[DFT-r2SCAN] Al₉Cu₂Ba₃ (space group Immm): mean Ba Bader volume = 28.7 Å³, mean Cu Bader volume = 24.2 Å³, mean Al Bader volume = 21.5 Å³
[DFT-r2SCAN] ScZnInSn (space group Pmmm): mean Sc Bader volume = 12.5 Å³, mean Zn Bader volume = 18.9 Å³, mean In Bader volume = 24.1 Å³, mean Sn Bader volume = 27.3 Å³